| formula | space group | functional | remark | result | experimental value |
|---|---|---|---|---|---|
| orthorhombic PuK2F6 | No. 71 | r2SCAN+U | - | field gradient Vzz (K) -0.77 ×10²¹ V/m²; field gradient's asymmetry (K) 0.24; quadrupole coupling size (K) 1.13 MHz; highest NQR line (K) 0.570 MHz | - |
| monoclinic Zn5Rh2Y4 | No. 10 | DFT (r2SCAN) | - | unscreened plasma energy of free electrons 4.07 eV; least unscreened plasma energy over polarisations 3.89 eV; lowest plasmon 12.50 eV; plasmonic quality −ε1/ε2 at 633 nm 0.56; sunlight absorbed by an opaque piece 34 %; daylight through a 10 nm film 31 % | - |
| non-crystalline Te0.52S0.3Ge0.18 | - | r2SCAN+rVV10 | a learned potential made the glass; the alloy has partly unmixed; its conductivities tend to be high | Cahill-Pohl minimum thermal conductivity at 300 K 0.26 W/(m K); Cahill-Pohl minimum thermal conductivity at high temperature 0.27 W/(m K); longitudinal speed of sound 2.31 km/s; transverse speed of sound 1.29 km/s | - |
| rhombohedral zinc(II) selenide (ZnSe) | No. 160 | DFT (r2SCAN) | - | hole mass (in the ab plane) 0.80 m_e; hole mass (along c) 1.3 m_e | ZnSe (F-43m): hole mass = 0.6 m_e (density-of-states); ZnSe (zincblende, F-43m): hole mass = 0.6 m_e (300 K) |